When NbMnP2 in Pnma is calculated with r2SCAN + spin-orbit coupling, the orbital magnetic moment of niobium with spins along the b axis is -0.005 Bohr magnetons.
We ran r2SCAN + spin-orbit coupling on PdCr2C in R3m and found that its orbital contribution to the Pd magnetic moment with spins oriented along the c axis is 0.001 Bohr magnetons and its orbital contribution to the Pd magnetic moment with spins oriented along the a axis is 0.005 Bohr magnetons.
When MnCoN2 in R3m is calculated with r2SCAN + spin-orbit coupling, the orbital contribution to the Co magnetic moment with spins oriented along the c axis is 0.057 Bohr magnetons, the orbital contribution to the Co magnetic moment with spins oriented along the a axis is 0.055 Bohr magnetons and the orbital contribution to the Mn magnetic moment with spins oriented along the a axis is -0.005 Bohr magnetons.
When VGaNa2F8 in Cmmm is calculated with r2SCAN + spin-orbit coupling, the orbital contribution to the V magnetic moment with spins oriented along the a axis is -0.046 Bohr magnetons and the orbital contribution to the V magnetic moment with spins oriented along the c axis is -0.032 Bohr magnetons.